Computed values

* non-crystalline W50B40N10 (at.%): r²SCAN (remark: a learned potential made the glass) vibrational entropy at 300 K 2.72 k_B per atom, zero-point energy 65.8 meV/atom
* monoclinic Sr4IrIn (space group C2/c, monoclinic): r²SCAN energy above hull 40 meV/atom, cohesive energy 3.10 eV/atom, states at Fermi level 0.41 per eV per atom, unenhanced Sommerfeld coefficient 5.76 mJ/(mol K²), density 5.17 g/cm³, formation energy with spin-orbit coupling -0.302 eV/atom